Calculated properties

NaH4F5 (I4_1/a)
functional: r2SCAN
hole mass (in the ab plane): 40 m_e
hole mass (along c): 4.4 m_e

YCm3(PO4)4 (Cm)
functional: r2SCAN
hole mass (along [101]): 6.1 m_e
hole mass (along [10−1]): 35 m_e
hole mass (along b): 38 m_e